DFT results

Crystal  Symmetry  System  Method  Remark  Result
KLiLa5MoTc4O18  P21  -  DFT-HSE06  -  density 6.68 g/cm³; energy above competing phases 24 meV/atom
amorphous Al69Si31 oxide  -  -  DFT-HSE06  a learned potential made the glass  calculated gap with tail states 5.393 eV
Hf-Zr-In compound HfZr₂In₃  Cmmm  -  DFT-r2SCAN  -  mean Bader charge (Hf) 0.77 e; mean Bader charge (Zr) 0.88 e; mean Bader charge (In) -0.84 e
indium gold arsenide In₂Au₃As₅  R3m  on the lattice of In2Au3Sb5  DFT-PBEsol  -  mean distance to the nearest neighbour 2.648 Å; mean distance from the As site to its 4 nearest neighbours 2.715 Å
LaCu2BiO2Se2  P4mm  +0.5% biaxial strain in the (100) plane  DFT-HSE06  -  lowest optical phonon at the zone centre (negative if imaginary) 35.30 cm⁻¹
AgIn5S8  P-42m  -  r²SCAN+rVV10  -  bulk modulus 35 GPa
C₅H₁₂CuN₂O₄  P1̄  -  r²SCAN+rVV10  -  nearest neighbours (H–C) 1.09 Å; nearest neighbours (N–O) 1.23 Å; nearest neighbours (C–O) 1.42 Å; nearest neighbours (N–C) 1.47 Å; nearest neighbours (Cu–O) 1.92 Å
C₄H₂N₄S₄  C2/c  -  r²SCAN+rVV10  -  mean electron mass 4.80 electron masses